[rVV10] tin disulfide in R3̄m: volume of the unit cell (hexagonal axes) = 637.8 Å³, number of atoms in the cell = 27
[r²SCAN] Rh2S3 in R-3: volume of the conventional unit cell (hexagonal axes) = 521.7 Å³, number of formula units Z = 6, volume per atom = 17.39 Å³
[GGA-PBE] Ga₅P₄Pb in R3m: unit-cell volume (hexagonal axes) = 689.9 Å³, number of atoms in the cell = 30
[SevenNet-0 (machine-learned potential)] F₆MoPb in R3̄m: volume of the unit cell (hexagonal axes, 24 atoms) = 351.0 Å³
[GGA-PBEsol] MnGeF4 in C2/c: unit cell volume (Z = 4) = 318.7 Å³
[r²SCAN] Hf₂N₄Zr in Fd3̄m: unit-cell volume (Z = 8) = 747.0 Å³, volume per atom = 13.34 Å³
[r²SCAN] GaLiNbRh in F4̄3m: unit cell volume (Z = 4) = 226.9 Å³
[r²SCAN] Sr2LaTaO6 in P21/c: conventional cell volume = 301.2 Å³, number of formula units Z = 2
[WC] ordered Mg₀.₂₅Cd₀.₇₅O in Cmmm: unit-cell volume (16 atoms) = 196.3 Å³, volume per atom = 12.27 Å³
[r2SCAN+rVV10] Zn4Sb2Te3 in P2221: volume of the unit cell (18 atoms) = 532.8 Å³
[r²SCAN] ZnRh2O4 in Fd-3m: volume of the unit cell = 618.8 Å³, number of formula units Z = 8, volume per atom = 11.05 Å³
[PET-OMat-S (machine-learned potential)] BaSnS3 in P63/mmc: cell volume (Z = 2) = 267.7 Å³